First-principles data

hybrid DFT (HSE06) run on KCu₂VS₄ (space group Ama2, #40), (010) surface plane, top layer S, then K, from the bulk band edges finished: surface electron affinity (EA) = 2.93 eV
hybrid DFT (HSE06) run on BiNiO(AsO₄) (space group P-1, #2), (12-1) surface plane, top layer O (out of 3 O), then Ni, BiO, As, O, 2 O (out of 3 O) and 3 O, from the bulk band edges finished: surface electron affinity (EA) = 2.24 eV
r2SCAN+rVV10 run on Cd₂TeSe (space group P3m1, #156), (10-12) surface plane, top layer half a plane of Cd, then Se, from the bulk band edges finished: surface electron affinity (EA) = 5.08 eV
hybrid DFT (HSE06) run on rubidium hexachlorostannate (Rb₂SnCl₆) (space group Fm-3m, #225), (110) surface plane, top layer 2 Cl, then Rb₂SnCl₂, from the bulk band edges finished: surface electron affinity (EA) = 4.49 eV
r2SCAN+rVV10 run on Cs4PbO4 (space group P21/c), (100) surface, ending in Cs over Cs and O, from the bulk band edges finished: surface electron affinity (EA) = 0.61 eV
DFT (r2SCAN) run on Ca₂MgAl₂Si₃O₁₂ (space group P-1, #2), (001) surface plane, top layer O, then O and O, from the bulk band edges finished: surface electron affinity (EA) = 0.99 eV
DFT (r2SCAN) run on Pb₂CdSe₂Te (space group P-3m1, #164), (10-10) surface plane, 11.1 Å film finished: surface electron affinity (EA) = 4.15 eV
HISS+SOC run on magnesium ditelluride (MgTe₂) (space group Pnnm, #58), (010) surface plane, 10.6 Å film finished: surface electron affinity (EA) = 3.74 eV